Computed values

AlSiP3 (space group Pnma, No. 62) was studied in DFT (r2SCAN), where its highest mode slope equals 4.0 cm-1/GPa, its highest mode Gruneisen parameter equals 0.71, its least Gruneisen parameter of modes from 50 cm-1 equals -0.2 and its bulk modulus equals 91 GPa. Within DFT (r2SCAN), β-PbO2 (space group P42/mnm, No. 136) (remark: In frozen waves, with the same functional and other k-points, the mode nearest to the one at 19 cm⁻¹ lies at 35, so that frequency is doubtful) is found to have a highest mode slope of 8.6 cm-1/GPa, a highest mode Gruneisen parameter of 1.80, a least Gruneisen parameter of modes from 50 cm-1 of -1.7 and a bulk modulus of 134 GPa. When PbO2 (P42/mnm) is measured, the bulk modulus is 175 GPa (rutile type). Within DFT (r2SCAN), BaGe4O9 (space group P321, No. 150) is found to have a highest mode slope of 3.9 cm-1/GPa, a highest mode Gruneisen parameter of 0.43, a least Gruneisen parameter of modes from 50 cm-1 of -1.1 and a bulk modulus of 99 GPa. Sr9Cu2Zn4O14 (space group C2/m, No. 12) was studied in DFT (r2SCAN), where its highest mode slope equals 4.3 cm-1/GPa, its highest mode Gruneisen parameter equals 0.61, its least Gruneisen parameter of modes from 50 cm-1 equals -0.4 and its bulk modulus equals 92 GPa.